At the r²SCAN level, CaK3Mn4O16SrY3 (Pm, no. 6) (remark: the magnetic order is undecided) shows a largest atomic moment of 2.37 μB, a magnetisation of 0.20 T and a lead of parallel spins over the best other order of -3 meV per magnetic atom.

At the r2SCAN+rVV10 level, GaBi (Fm-3m) shows an absorption of a small sphere in water (400 to 700 nm) of 4.4 μm²/μm³ and an absorption of a small sphere in water (700 to 1350 nm) of 1.2 μm²/μm³.

According to r2SCAN, against HSE06's band edges, a Ge atom occupying an As lattice site (Ge_As) in As4MgSi2Zn (I-4, no. 82) has a defect's donor level, below the conduction-band bottom of 1.71 eV, a defect's deepest level, from the nearer band edge of 0.69 eV, a defect's acceptor level, above the valence-band top of 0.69 eV, a defect's classical barrier to capture of 0.95 eV and a peak energy of the acceptor's emission of 0.90 eV.

At the r²SCAN level, Al3Ge2PtZr3 (P-62m, no. 189) shows an electrons per atom (filled shells, Ge 4s) of 1.2, a band centre from the Fermi level (filled shells, Ge 4s) of -9.72 eV, an electrons per atom (filled shells, Ge 4p) of 3.0 and a band centre from the Fermi level (filled shells, Ge 4p) of -3.69 eV.

At the r²SCAN level, In2Mg6Zn (P4_2/mnm, no. 136) shows a states at the Fermi level per eV per atom of its element (Zn 3d) of 0.006, a states at the Fermi level per eV per atom of its element (In 5s) of 0.080 and a states at the Fermi level per eV per atom of its element (In 5p) of 0.42.

At the r²SCAN level, Ba3P4Sb2 (P4/mmm, no. 123) shows a net magnetic moment of 0.00 μB per atom.

At the r²SCAN level, Ca4Sn4Sr3 (Immm, no. 71) shows an electron density of states mass of 1.6 m_e, an effective density of conduction states at 300 K of 5.1e+19 per cm³, a distance to the next conduction band of 0.65 eV, a hole mass of 0.72 m_e, a hole density of states mass of 2.0 m_e and an effective density of valence states at 300 K of 7.3e+19 per cm³.

According to r²SCAN, a MoNi3Ti4(301) slab (P4/mmm, no. 123) (spin-paired calculation) has a work function of 4.07 eV.

According to r²SCAN, AgBaCd2 (Cmcm, no. 63) has a unscreened plasma energy of free electrons of 3.90 eV, a least unscreened plasma energy over polarisations of 2.74 eV, a lowest plasmon of 7.86 eV, a plasmonic quality −ε1/ε2 at 633 nm of 0.33, a sunlight absorbed by an opaque piece of 37 % and a daylight through a 10 nm film of 27 %.

According to r²SCAN, AmCu2 (P6/mmm, no. 191) has a mean Bader basin volume (Am) of 22.2 Å³ and a mean Bader basin volume (Cu) of 17.8 Å³.

At the SevenNet-0 (machine-learned potential) level, Cd4MgSe2Te3 (I-4m2, no. 119) shows a lowest optical phonon at the zone centre (negative if imaginary) of 28.49 cm⁻¹.

At the r2SCAN+U level, Ag2NiO4P (Pmn2_1, no. 31) shows a log moment slope with log volume of 0.09 and a hydrostatic bulk modulus of 63.2 GPa.

At the r²SCAN level, SnTaSe2 (P63/mmc) shows a volume of 23.6 Å³ per atom.

According to PBEsol, CaGeRu2Si (I4mm, no. 107) has a computed band gap of 0.00 eV.

According to r2SCAN+U, NiO12P4Zn (C2/c, no. 15) has a field gradient Vzz (Zn) of 2.13 ×10²¹ V/m², a field gradient's asymmetry (Zn) of 0.25, a quadrupole coupling size (Zn) of 6.29 MHz, a highest NQR line (Zn) of 1.86 MHz, a field gradient Vzz (Ni) of -2.31 ×10²¹ V/m² and a field gradient's asymmetry (Ni) of 0.28.

At the SOGGA level, a Ga atom occupying a Ge lattice site (Ga_Ge) in L12 GeNi3 (Pm-3m, no. 221) (site fraction 1/8) shows a substitution energy of 0.14 eV.

According to Boltzmann equation in r2SCAN+rVV10, with Ag's mass set to 197, BaAg2GeS4 (I222) (temperature: 300, mass of: Ag, mass: 197.0) has a mean width of the phonons, as a share of their frequency, at 300 K by the Boltzmann equation in r2SCAN, with one element's mass changed of 10.47 %.

According to r2SCAN+rVV10, Na6Cd7S10 (Cm) has a net magnetic moment of 0.00 μB per atom.

At the r²SCAN level, AsPd5Tl (P4/mmm, no. 123) shows a mean phonon frequency (Pd) of 127 cm-1, a mean phonon frequency (Tl) of 91 cm-1 and a mean phonon frequency (As) of 188 cm-1.

According to r2SCAN with spin–orbit coupling, electrons as charge carriers in GaSb3SnZn (Imm2, no. 44) (remark: The undoped crystal's own electrons and holes change the coefficient by 10 μV/K or more up to 10¹⁹ per cm³ at 300 K, up to 10¹⁹ at 600 K and up to 10²⁰ at 900 K, and the second set's often at heavier doping and lower temperature too. Those values hang on the gap, and on giving electrons and holes the same relaxation time. r2SCAN can close a real gap) has a highest power factor over relaxation time (300 K) of 14 ×10¹⁰ W/(m K² s), a highest power factor over relaxation time (600 K) of 31 ×10¹⁰ W/(m K² s) and a highest power factor over relaxation time (900 K) of 45 ×10¹⁰ W/(m K² s).

According to r²SCAN, Zr5Al (P4/mmm) has a resistivity times mean free path along worst axis of 21.8 ×10⁻¹⁶ Ω m².

According to r2SCAN+rVV10, KCuCl2 (R-3m) has an energy above hull of 110 meV/atom, a cohesive energy of 3.28 eV/atom and a density of 2.13 g/cm³.

According to r²SCAN, EuO6Sr2Ta (R-3, no. 148) has an electron density of states mass of 8.6 m_e, an effective density of conduction states at 300 K of 6.4e+20 per cm³, a distance to the next conduction band of its spin of 3.13 eV, a distance to the conduction bottom of the other spin of 2.99 eV, a hole mass of 4.9 m_e and a hole density of states mass of 7.1 m_e.

According to r²SCAN, FGaO (Fddd, no. 70) has a field gradient Vzz (Ga) of 5.81 ×10²¹ V/m², a field gradient's asymmetry (Ga) of 0.79, a quadrupole coupling size (Ga) of 24.0 MHz, a highest NQR line (Ga) of 13.2 MHz, a field gradient Vzz (O) of -0.46 ×10²¹ V/m² and a field gradient's asymmetry (O) of 0.07.